BaSrMgTeO₆ in F4̄3m, cubic, electrons as charge carriers; HSE06 with spin–orbit coupling; highest power factor normalised by the relaxation time at 300 K 2.5 ×10¹⁰ W/(m K² s); highest power factor normalised by the relaxation time at 600 K 6.9 ×10¹⁰ W/(m K² s); highest power factor normalised by the relaxation time at 900 K 12 ×10¹⁰ W/(m K² s)
tantalum monoboride (TaB) in Cmcm, orthorhombic; PBEsol with spin–orbit coupling; transition temperature Tc calculated with μ* set to 0.10 0.00 K; transition temperature Tc calculated with μ* set to 0.16 0.00 K
Hf7ZrO16 in I-4m2, (112) surface, ending in half a plane of O over half a plane of Hf, half a plane of O and 4 O, from the bulk band edges; DFT (r2SCAN); surface ionization potential 6.8 eV
C₆H₃N₂SBr in P1̄, triclinic; hybrid DFT (HSE06); theoretical direct band gap 3.30 eV; theoretical fundamental gap including spin–orbit effects 3.24 eV
NdCu₄Al₈ (110) in I4/mmm, tetragonal, a half layer of NdCu₂ termination above 2 Al; DFT (r2SCAN); shift of the outer Cu atoms toward the vacuum, relative to the slab midplane -0.36 Å; shift of the outer Nd atoms toward the vacuum, relative to the slab midplane -0.07 Å
Ba₃Al₂P₄ in Pnma, orthorhombic; HSEsol; magnetization M 0.0 μ_B/atom
HgAu₂O₄ in I4₁/a, tetragonal; DFT (r2SCAN); E_hull 0.0 meV atom⁻¹; E_coh 2.96 eV per atom; calculated density 11.8 g/cm3; ΔHf (incl. SOC) -0.311 eV per atom
Rb₃CdH₅ in I4/mcm, tetragonal; r2SCAN shifted to the HSE06 gap; long-wavelength refractive index 1.70; ε_inf 2.89; refractive index at a wavelength of 589 nm 1.75; static electronic birefringence 0.020; birefringence Δn at 589 nm 0.024; νd 22
LaYAs₂ in P4/mmm, tetragonal; r2SCAN+rVV10; N(EF) 0.055 per eV per atom
Ta₂Co in I4/mcm, tetragonal, +1% biaxial strain in the (110) plane; DFT (PBEsol); strain energy per atom 2.963 meV atom⁻¹; mean biaxial stress (tension positive) 3.062 GPa
Mg(NO₃)₂·6H₂O in P2₁/c, monoclinic; r2SCAN+rVV10; stiffness coefficient c11 46.4 GPa; stiffness coefficient c12 28.0 GPa; stiffness coefficient c13 18.2 GPa; stiffness coefficient c22 38.7 GPa; stiffness coefficient c23 16.2 GPa; stiffness coefficient c33 24.8 GPa
ScNi2Si2 in I4/mmm; DFT (r2SCAN); stiffness coefficient c11 236 GPa; stiffness coefficient c12 80.4 GPa; stiffness coefficient c13 131 GPa; stiffness coefficient c33 256 GPa; stiffness coefficient c44 82.4 GPa; stiffness coefficient c66 54.9 GPa
SrCuZn₆ in P4/mmm, tetragonal; DFT (r2SCAN); CIELAB lightness L* 91; a* (CIELAB colour) 2; color parameter b* 1; metric chroma C*ab 2
Pd₇InGa₂ in I4/mmm, tetragonal; DFT (r2SCAN); 4d orbital population per Pd atom (occupied states) 9.3; palladium 4d band centre (filled states only, Fermi level at zero) -2.69 eV; 5s orbital population per In atom (occupied states) 1.1; indium 5s band centre (filled states only, Fermi level at zero) -5.96 eV; 5p orbital population per In atom (occupied states) 1.9; indium 5p band centre (filled states only, Fermi level at zero) -3.60 eV
Lu₃IrO₇ in P2₁/m, monoclinic; r2SCAN shifted to the HSE06 gap; refractive index along the b axis at 589 nm 2.19; refractive index (589 nm, 10° from c) 2.50; RI at 589 nm (almost normal to the bc plane) 3.03
Ca₂AuSb in P4/mmm, tetragonal; r2SCAN+rVV10; volume-normalized absorption cross section of a small nanosphere in water (400–700 nm) 29 μm²/μm³; volume-normalized absorption cross section of a small nanosphere in water (700–1350 nm) 3.2 μm²/μm³
wurtzite ZnO in P63mc, Li on Zn's site next to interstitial H; hybrid DFT (HSE06) (remark: shallow levels aren't counted); only thermodynamically stable charge state 0 e
Sc₄MnRu₅ in P4/mmm, tetragonal; DFT (r2SCAN); B0 158 GPa
VPd6Hg in P4/mmm; DFT (r2SCAN); magnetization M 0.0 μ_B/atom
Cs₂UO₂Se₂ in C2/m, monoclinic; DFT (r2SCAN); Eg (r2SCAN, no SOC) 1.42 eV
Pt₃TeS₂Se₃ in Cm, monoclinic; vdW-DF3-opt1 (remark: doubtful: it includes the strain energy of another functional's geometry); formation energy per atom -0.4 eV per atom
V8O15 in P-1; r2SCAN+U; stiffness coefficient c24 4.1 GPa; stiffness coefficient c25 5.4 GPa; stiffness coefficient c26 -13.3 GPa; stiffness coefficient c34 18.4 GPa; stiffness coefficient c35 5.3 GPa; stiffness coefficient c36 8.5 GPa
B₂OS₂ in P3̄m1, trigonal; rev-vdW-DF2; calculated density 2.61 g/cm3; energy above the lowest-energy combination of other phases 7 meV atom⁻¹
BaBr₂(100) (Pnma)/SnO₂(100) (P4₂/mnm); r2SCAN+rVV10 with HSE06 band edges; valence-band offset (BaBr₂ minus SnO₂) 1.48 eV; conduction-band offset (BaBr₂ minus SnO₂) 3.82 eV
CoPuO₄(OH)₂ in P1̄, triclinic; hybrid DFT (HSE06); theoretical direct band gap 2.78 eV
Ga₂TaSbO₈ in Cmmm, orthorhombic; hybrid DFT (HSE06); theoretical band gap 3.5 eV
Sc₄AgAl₃ in Pmmm, orthorhombic; DFT (r2SCAN); 3d orbital population per Sc atom (occupied states) 1.9; scandium 3d band centre (filled states only, Fermi level at zero) -1.82 eV; 4d orbital population per Ag atom (occupied states) 9.7; silver 4d band centre (filled states only, Fermi level at zero) -5.37 eV; 3p orbital population per Al atom (occupied states) 2.5; aluminum 3p band centre (filled states only, Fermi level at zero) -2.58 eV
zircon-type hafnium(IV) silicate, Y(Hf)–N(O) pair; hybrid DFT (HSE06) (remark: N_O–Y_Hf(+4) may not be converged; the host may rearrange around N_O–Y_Hf(+4)); μ_spin(q = +4) 0 μB
TiNbO₄(OH) in Pnma, orthorhombic; r2SCAN+rVV10 shifted to the HSE06 gap; long-wavelength refractive index 2.01; ε_inf 4.04; refractive index at a wavelength of 589 nm 2.07; static electronic birefringence 0.089; birefringence Δn at 589 nm 0.086; νd 26
SrLaAgTe₃ in P2₁/m, monoclinic; r2SCAN+rVV10; formation energy per atom -1.5 eV per atom
Sc₆OsTe₂ in P6̄2m, hexagonal, recoil-free γ-ray resonance absorption by osmium-189; DFT (r2SCAN); Os isomer shift relative to a ¹⁸⁹Ir source -2.26 mm/s
SrHgNpI6 in P312; hybrid DFT (HSE06); theoretical band gap 0.6 eV